DFT results

With vdW-DF3-opt2, we obtain for BiNi$_{6}$Sb (Cmmm) a unit cell volume (Z = 2) of 211.4 Å³ and a volume per atom of 13.21 Å³. With r2SCAN, we obtain for TaHf$_{6}$ScGe$_{16}$ (C2) a unit cell volume (Z = 2) of 846.7 Å³ and a volume per atom of 17.64 Å³. Calculations on PaCsF$_{6}$ (Cmme) with r2SCAN yield a unit cell volume of 632.3 Å³ and a number of formula units Z of 4. With PBEsol, we obtain for BaSe$_{3}$ (C2/m) a unit cell volume of 225.9 Å³ and a number of atoms in the cell of 8. With PET-OMat-S (machine-learned potential), we obtain for ZnMg$_{2}$O$_{3}$ (P4/nmm) a unit cell volume (Z = 2) of 118.1 Å³. Calculations on CoZrLiSi (F-43m) with r2SCAN yield a unit cell volume (Z = 4) of 209.7 Å³ and a volume per atom of 13.10 Å³. With r2SCAN, we obtain for Rh$_{2}$TaZr (P4/mmm) a unit cell volume of 67.38 Å³ and a number of atoms in the cell of 4. With PBEsol, we obtain for ZrHfSr$_{2}$O$_{6}$ (I4/m) a unit cell volume of 272.0 Å³, a number of formula units Z of 2 and a volume per atom of 13.60 Å³.